First-principles data

Q: What does r2SCAN give for La₃Hg (P6₃/mmc)?
A: The formation energy is -0.3 eV per atom.

Task: estimate the BLYP result for Zr₂Hf₂CoIrSi₄ (C222) (remark: doubtful: it includes the strain energy of another functional's geometry).
Answer: formation energy -0.4 eV per atom

Q: What does revTPSS give for Ru₂B₃ (P6₃/mmc)?
A: The formation energy is -0.3 eV per atom.

Task: estimate the r2SCAN result for Rh₄ZnAl₅ (P4/mmm).
Answer: formation energy -0.9 eV per atom

Task: estimate the r2SCAN result for OsGe2 (C2/m).
Answer: formation energy -0.1 eV per atom

Task: estimate the vdW-DF2 result for Li₆AsO₅I (F4̄3m).
Answer: formation energy -2.1 eV per atom

Task: estimate the r2SCAN result for Nb8Fe (Fmmm).
Answer: formation energy 0.0 eV per atom

Task: estimate the r2SCAN result for TiV₂AlC₂ (P6₃/mmc).
Answer: formation energy -0.7 eV per atom

Task: estimate the optB86b-vdW result for 1T-palladium ditelluride.
Answer: formation energy -0.3 eV per atom
Experiment gives it a formation enthalpy of -75.75 kJ/mol (298.15 K, solution calorimetry).

Task: estimate the r2SCAN result for rutile chromium dioxide.
Answer: formation energy -2.2 eV per atom
In experiments on CrO2 (P42/mnm), the formation enthalpy is -598 kJ/mol, or -2.066 eV/atom (298 K).

Task: estimate the LDA result for SnGeSi₂O₈ (P3) (remark: doubtful: it includes the strain energy of another functional's geometry).
Answer: formation energy -2.3 eV per atom

Q: What does r2SCAN+D4 give for thorium oxysulfide (P4/nmm)?
A: The formation energy is -3.4 eV per atom.

Q: What does PBEsol give for Fe₃Ni₂ (P4/mmm)?
A: The formation energy is 0.0 eV per atom.

Q: What does RPBE give for CaMg2Bi2 (P-3m1)?
A: The formation energy is -0.5 eV per atom.

Q: What does PET-OMAD-S (machine-learned potential) give for Be₂SnPbP₄ (I4̄)?
A: The formation energy is -0.1 eV per atom.

Task: estimate the r2SCAN+rVV10 result for Tl₃Tm₂YS₆ (C2/m).
Answer: formation energy -1.7 eV per atom